## amorphous 78SiO$_2$·15.9B$_2$O$_3$·6.1La$_2$O$_3$
r2SCAN+rVV10 results
remark: a learned potential made the glass
v$_L$: 4.58 km s⁻¹
v$_T$: 2.76 km s⁻¹

## amorphous 93Nb$_2$O$_5$·7La$_2$O$_3$
r2SCAN+rVV10 results
remark: a learned potential made the glass
v$_L$: 4.58 km s⁻¹
v$_T$: 2.52 km s⁻¹